First-principles data

ZrNiAuAl (space group No. 164); DFT-r2SCAN; conventional cell volume 132.0 Å³; number of formula units Z 2
LaMn9Si4 (space group No. 140); DFT-PBE; cell volume V 728.0 Å³; number of atoms in the cell 56
AgFeRh4Al2 (space group No. 123); r2SCAN+rVV10; cell volume 110.0 Å³; number of formula units Z 1; volume per atom 13.75 Å³
Y3PdNiCuGa3 (space group No. 174); DFT-r2SCAN; volume of the conventional unit cell 167.6 Å³; number of atoms in the cell 9
Na2MgSiTe4 (space group No. 121); LDA+SOC; conventional cell volume 434.8 Å³; number of formula units Z 2
chromium tantalate (space group No. 65); r2SCAN+U; conventional cell volume (Z = 2) 130.3 Å³
WMo4S10 (space group Cm); PET-OMat-S+D3(BJ) (machine-learned potential); volume of the conventional unit cell 525.1 Å³; number of formula units Z 2
Bi3ScTa12O36 (space group No. 6); r2SCANh; unit cell volume (Z = 1) 651.6 Å³; volume per atom 12.53 Å³